Computed values

1. tetragonal Al4Cr5Si in No. 123: r²SCAN net magnetic moment 1.31 μB per atom
2. trigonal PdTlIO6 in No. 149: r²SCAN mean electron effective mass 1.50 electron masses